Computed values

When intermetallic Ag<sub>9</sub>In<sub>2</sub>Bi (P4/mmm) is calculated with DFT-r2SCAN, the electrons per atom (filled shells, Ag 4d) is 9.8, the band centre from the Fermi level (filled shells, Ag 4d) is -5.02 eV, the electrons per atom (filled shells, In 5s) is 1.4, the band centre from the Fermi level (filled shells, In 5s) is -5.94 eV, the electrons per atom (filled shells, In 5p) is 2.5 and the band centre from the Fermi level (filled shells, In 5p) is -3.36 eV.
We ran DFT-r2SCAN on NaGaCr<sub>4</sub>S<sub>8</sub> (sodium gallium chromium sulfide) (F-43m) and found that its electrons per atom (filled shells, Ga 4s) is 1.0, its band centre from the valence band top (filled shells, Ga 4s) is -7.58 eV, its electrons per atom (filled shells, Ga 4p) is 1.6, its electrons per atom (filled shells, Cr 3d) is 4.7, its band centre from the valence band top (filled shells, Cr 3d) is -1.76 eV and its electrons per atom (filled shells, S 3p) is 4.7.
We ran DFT-r2SCAN on α-Hf2O(PO4)2 (C2/m) and found that its electrons per atom (filled shells, Hf 5d) is 1.7, its band centre from the valence band top (filled shells, Hf 5d) is -3.70 eV, its electrons per atom (filled shells, P 3p) is 1.0, its band centre from the valence band top (filled shells, P 3p) is -5.15 eV, its electrons per atom (filled shells, O 2p) is 5.0 and its band centre from the valence band top (filled shells, O 2p) is -2.75 eV.
When nickel gallate (NiGa<sub>2</sub>O<sub>4</sub>) (R3m) is calculated with r2SCAN+U, the electrons per atom (filled shells, O 2p) is 5.0 and the band centre from the valence band top (filled shells, O 2p) is -3.53 eV.
When MgInVCl6 (C2) is calculated with r2SCAN+U+rVV10, the electrons per atom (filled shells, In 5s) is 1.9, the band centre from the valence band top (filled shells, In 5s) is -1.97 eV, the electrons per atom (filled shells, In 5p) is 0.7, the electrons per atom (filled shells, V 3d) is 3.4, the band centre from the valence band top (filled shells, V 3d) is -2.49 eV and the electrons per atom (filled shells, Cl 3p) is 5.5.
We ran DFT-r2SCAN on CmCO (C2/m) and found that its electrons per atom (filled shells, O 2p) is 4.8 and its band centre from the valence band top (filled shells, O 2p) is -2.81 eV.
We ran r2SCAN+U on Mg<sub>3</sub>VO<sub>4</sub> (magnesium vanadium oxide) (P2/c) and found that its electrons per atom (filled shells, V 3d) is 3.6, its band centre from the valence band top (filled shells, V 3d) is -1.15 eV, its electrons per atom (filled shells, O 2p) is 5.4 and its band centre from the valence band top (filled shells, O 2p) is -4.95 eV.
When La<sub>7</sub>PN<sub>5</sub> (Cmcm) is calculated with DFT-r2SCAN, the electrons per atom (filled shells, N 2p) is 3.9 and the band centre from the Fermi level (filled shells, N 2p) is -2.74 eV.
We ran DFT-r2SCAN on ScNiAs (scandium nickel arsenide) (Pnma) and found that its electrons per atom (filled shells, As 4p) is 4.0 and its band centre from the Fermi level (filled shells, As 4p) is -4.59 eV.
When potassium lutetium diphosphate (KLuP<sub>2</sub>O<sub>7</sub>) (P2<sub>1</sub>/c) is calculated with DFT-r2SCAN, the electrons per atom (filled shells, K 3p) is 6.0, the band centre from the valence band top (filled shells, K 3p) is -11.28 eV, the electrons per atom (filled shells, Lu 5d) is 1.2, the band centre from the valence band top (filled shells, Lu 5d) is -3.43 eV, the electrons per atom (filled shells, Lu 4f) is 14 and the band centre from the valence band top (filled shells, Lu 4f) is -1.28 eV.
We ran DFT-r2SCAN on CoNiRhIr (R3m) and found that its electrons per atom (filled shells, Ir 5d) is 7.9 and its band centre from the Fermi level (filled shells, Ir 5d) is -3.86 eV.
We ran DFT-r2SCAN on HfPt6Zn5 (Cmmm) and found that its electrons per atom (filled shells, Hf 5d) is 3.1, its band centre from the Fermi level (filled shells, Hf 5d) is -4.02 eV, its electrons per atom (filled shells, Pt 5d) is 9.2, its band centre from the Fermi level (filled shells, Pt 5d) is -3.79 eV, its electrons per atom (filled shells, Zn 3d) is 10 and its band centre from the Fermi level (filled shells, Zn 3d) is -7.65 eV.
When TlKAs<sub>2</sub>O<sub>7</sub> (P1) is calculated with DFT-r2SCAN, the electrons per atom (filled shells, As 4s) is 0.6, the band centre from the valence band top (filled shells, As 4s) is -8.20 eV, the electrons per atom (filled shells, As 4p) is 1.2, the band centre from the valence band top (filled shells, As 4p) is -4.27 eV, the electrons per atom (filled shells, O 2p) is 5.0 and the band centre from the valence band top (filled shells, O 2p) is -2.01 eV.
When intermetallic Y<sub>4</sub>Co<sub>3</sub> (R-3m) is calculated with DFT-r2SCAN, the electrons per atom (filled shells, Y 4d) is 2.2, the band centre from the Fermi level (filled shells, Y 4d) is -1.51 eV, the electrons per atom (filled shells, Co 3d) is 7.9 and the band centre from the Fermi level (filled shells, Co 3d) is -1.62 eV.
When FeScO3 (P63/mmc) is calculated with r2SCAN+U, the electrons per atom (filled shells, Fe 3d) is 5.7, the band centre from the valence band top (filled shells, Fe 3d) is -5.78 eV, the electrons per atom (filled shells, Sc 3d) is 1.1, the band centre from the valence band top (filled shells, Sc 3d) is -3.02 eV, the electrons per atom (filled shells, O 2p) is 5.1 and the band centre from the valence band top (filled shells, O 2p) is -2.82 eV.
When RaCm<sub>2</sub>Si<sub>2</sub>S<sub>8</sub> (Cc) is calculated with r2SCAN+rVV10, the electrons per atom (filled shells, Cm 6d) is 1.8, the electrons per atom (filled shells, Cm 5f) is 7.1, the band centre from the valence band top (filled shells, Cm 5f) is -2.48 eV, the electrons per atom (filled shells, Si 3p) is 2.2, the electrons per atom (filled shells, S 3p) is 4.7 and the band centre from the valence band top (filled shells, S 3p) is -2.16 eV.
We ran DFT-r2SCAN on ScFeGe (P-62m) and found that its electrons per atom (filled shells, Sc 3d) is 1.9, its band centre from the Fermi level (filled shells, Sc 3d) is -1.93 eV, its electrons per atom (filled shells, Fe 3d) is 6.7, its band centre from the Fermi level (filled shells, Fe 3d) is -2.64 eV, its electrons per atom (filled shells, Ge 4s) is 1.4 and its band centre from the Fermi level (filled shells, Ge 4s) is -9.09 eV.
We ran DFT-r2SCAN on Bi<sub>6</sub>UO<sub>12</sub> (bismuth uranium oxide) (R-3) and found that its electrons per atom (filled shells, Bi 6s) is 1.7, its band centre from the valence band top (filled shells, Bi 6s) is -7.95 eV, its electrons per atom (filled shells, Bi 6p) is 1.3, its band centre from the valence band top (filled shells, Bi 6p) is -3.33 eV, its electrons per atom (filled shells, U 6d) is 1.7 and its band centre from the valence band top (filled shells, U 6d) is -3.51 eV.
When SrMgCu<sub>2</sub>Ge<sub>2</sub> (strontium magnesium copper germanide) (P-3m1) is calculated with DFT-r2SCAN, the electrons per atom (filled shells, Cu 3d) is 9.7, the band centre from the Fermi level (filled shells, Cu 3d) is -3.40 eV, the electrons per atom (filled shells, Ge 4s) is 1.7, the band centre from the Fermi level (filled shells, Ge 4s) is -8.64 eV, the electrons per atom (filled shells, Ge 4p) is 3.8 and the band centre from the Fermi level (filled shells, Ge 4p) is -2.68 eV.
When TiRhPdSn (I-4m2) is calculated with DFT-r2SCAN, the electrons per atom (filled shells, Ti 3d) is 2.8, the band centre from the Fermi level (filled shells, Ti 3d) is -2.33 eV, the electrons per atom (filled shells, Rh 4d) is 8.4, the band centre from the Fermi level (filled shells, Rh 4d) is -2.93 eV, the electrons per atom (filled shells, Pd 4d) is 9.3 and the band centre from the Fermi level (filled shells, Pd 4d) is -3.99 eV.
We ran DFT-r2SCAN on YNi4B2 (P42/mnm) and found that its electrons per atom (filled shells, Y 4d) is 2.3, its band centre from the Fermi level (filled shells, Y 4d) is -3.47 eV, its electrons per atom (filled shells, Ni 3d) is 8.8, its band centre from the Fermi level (filled shells, Ni 3d) is -2.29 eV, its electrons per atom (filled shells, B 2p) is 2.7 and its band centre from the Fermi level (filled shells, B 2p) is -3.76 eV.
We ran DFT-r2SCAN on intermetallic TiVRu<sub>2</sub> (Fm-3m) and found that its electrons per atom (filled shells, Ti 3d) is 2.8, its band centre from the Fermi level (filled shells, Ti 3d) is -3.08 eV, its electrons per atom (filled shells, V 3d) is 3.7, its band centre from the Fermi level (filled shells, V 3d) is -2.77 eV, its electrons per atom (filled shells, Ru 4d) is 7.3 and its band centre from the Fermi level (filled shells, Ru 4d) is -3.44 eV.
We ran DFT-r2SCAN on Zn<sub>2</sub>P<sub>2</sub>S<sub>7</sub> (C2) and found that its electrons per atom (filled shells, Zn 3d) is 10, its band centre from the valence band top (filled shells, Zn 3d) is -6.36 eV, its electrons per atom (filled shells, P 3p) is 2.8, its electrons per atom (filled shells, S 3p) is 4.7 and its band centre from the valence band top (filled shells, S 3p) is -2.60 eV.
We ran DFT-r2SCAN on uranyl chloride (UO<sub>2</sub>Cl<sub>2</sub>) (Pnma) and found that its electrons per atom (filled shells, Cl 3p) is 5.2 and its band centre from the valence band top (filled shells, Cl 3p) is -1.15 eV.
We ran DFT-r2SCAN on AlCsH<sub>5</sub>As<sub>3</sub>O<sub>12</sub> (Cc) and found that its electrons per atom (filled shells, Cs 5p) is 6.0, its band centre from the valence band top (filled shells, Cs 5p) is -5.50 eV, its electrons per atom (filled shells, Al 3p) is 0.7, its band centre from the valence band top (filled shells, Al 3p) is -4.26 eV, its electrons per atom (filled shells, H 1s) is 0.3 and its band centre from the valence band top (filled shells, H 1s) is -6.63 eV.
We ran r2SCAN+U on CsPuP<sub>2</sub>O<sub>8</sub> (P-3) and found that its electrons per atom (filled shells, P 3p) is 1.0, its band centre from the valence band top (filled shells, P 3p) is -4.84 eV, its electrons per atom (filled shells, O 2p) is 4.9 and its band centre from the valence band top (filled shells, O 2p) is -2.70 eV.
When barium triselenide (BaSe<sub>3</sub>) (P-42<sub>1</sub>m) is calculated with r2SCAN+rVV10, the electrons per atom (filled shells, Ba 5p) is 6.0, the band centre from the valence band top (filled shells, Ba 5p) is -12.55 eV, the electrons per atom (filled shells, Se 4p) is 4.5 and the band centre from the valence band top (filled shells, Se 4p) is -2.49 eV.
When Bi<sub>4</sub>FeS<sub>7</sub> (bismuth iron sulfide) (C2/m) is calculated with DFT-r2SCAN, the electrons per atom (filled shells, Bi 6s) is 1.9, the band centre from the valence band top (filled shells, Bi 6s) is -10.85 eV, the electrons per atom (filled shells, Bi 6p) is 2.2, the electrons per atom (filled shells, Fe 3d) is 6.3, the band centre from the valence band top (filled shells, Fe 3d) is -3.01 eV and the electrons per atom (filled shells, S 3p) is 4.7.
When Sc<sub>2</sub>MgH<sub>2</sub> (scandium magnesium hydride) (I4/mmm) is calculated with DFT-r2SCAN, the electrons per atom (filled shells, Sc 3d) is 2.1, the band centre from the Fermi level (filled shells, Sc 3d) is -1.92 eV, the electrons per atom (filled shells, H 1s) is 1.3 and the band centre from the Fermi level (filled shells, H 1s) is -5.90 eV.
We ran DFT-r2SCAN on intermetallic Ba<sub>8</sub>In<sub>2</sub>Sn (C2/m) and found that its electrons per atom (filled shells, Sn 5s) is 1.8, its band centre from the Fermi level (filled shells, Sn 5s) is -6.69 eV, its electrons per atom (filled shells, Sn 5p) is 4.2 and its band centre from the Fermi level (filled shells, Sn 5p) is -1.34 eV.
When congolite (iron chlorine boracite) is calculated with r2SCAN+U, the electrons per atom (filled shells, Fe 3d) is 6.2, the band centre from the valence band top (filled shells, Fe 3d) is -3.33 eV, the electrons per atom (filled shells, B 2p) is 1.1, the band centre from the valence band top (filled shells, B 2p) is -7.00 eV, the electrons per atom (filled shells, O 2p) is 5.0 and the band centre from the valence band top (filled shells, O 2p) is -4.80 eV.
When Hf3MoFe8 (R3m) is calculated with DFT-r2SCAN, the electrons per atom (filled shells, Hf 5d) is 3.2, the band centre from the Fermi level (filled shells, Hf 5d) is -2.41 eV, the electrons per atom (filled shells, Mo 4d) is 5.4, the band centre from the Fermi level (filled shells, Mo 4d) is -1.88 eV, the electrons per atom (filled shells, Fe 3d) is 6.7 and the band centre from the Fermi level (filled shells, Fe 3d) is -2.53 eV.